DFT results

Q: What does r2SCAN+rVV10 give for PaSnCl6 (R-3)?
A: The volume per atom is 29.6 Å^3/atom.

Q: What does PET-OMat-S (machine-learned potential) give for Pd2CoAu (P4/mmm)?
A: The minimum optical phonon frequency ω_min at the Γ point (imaginary modes negative) is 75.77 cm-1.

Task: estimate the r²SCAN result for Ti2Ir3Zn (P4/mmm).
Answer: titanium 3d density of states at the Fermi energy per eV per titanium atom 0.97, iridium 5d density of states at the Fermi energy per eV per iridium atom 0.40 and zinc 3d density of states at the Fermi energy per eV per zinc atom 0.008

Q: What does a dielectric-dependent hybrid+SOC give for the interface of SrZrO3 with BiScO3, (001) orientation, at the in-plane lattice constant of LaInO3?
A: The valence band offset ΔEv (positive if lower in BiScO3) is -1.07 eV, the theoretical band gap of SrZrO3 is 5.92 eV and the theoretical band gap of BiScO3 is 3.42 eV.

Task: estimate the r2SCAN+U result for NaNpGeO5 (C2/c).
Answer: Na-site Vzz 1.35 ×10²¹ V/m², EFG asymmetry parameter η at the Na site 0.24, magnitude of the Na quadrupole coupling constant 3.41 MHz, frequency of the uppermost Na NQR line 1.72 MHz, Ge-site Vzz 3.20 ×10²¹ V/m² and EFG asymmetry parameter η at the Ge site 0.23

Task: estimate the r2SCAN+rVV10 result for Cs2Cd3TeS3 (Pna21).
Answer: E_f -1.00 eV/atom

Q: What does r²SCAN give for MnAl3 (I4/mmm)?
A: The bulk modulus is 80 GPa.

Task: estimate the r²SCAN result for CoNi5Pd2 (Immm).
Answer: density of states at the Fermi energy 0.87 per eV per atom